{"compound": "Ge2BiSc3Te8", "space_group": "#6", "method": "r2SCAN", "conventional cell volume (14 atoms) [Å³]": 475.6}
{"compound": "MgYScIn", "space_group": "#216", "method": "PBEsol", "conventional cell volume [Å³]": 378.0, "number of formula units Z": 4}
{"compound": "Mg5RhZn", "space_group": "#123", "method": "HSE06", "conventional cell volume (7 atoms) [Å³]": 138.5}
{"compound": "Pb3S2Se", "space_group": "#71", "method": "PET-MAD-S 1.6 (machine-learned potential)", "conventional cell volume (12 atoms) [Å³]": 332.1}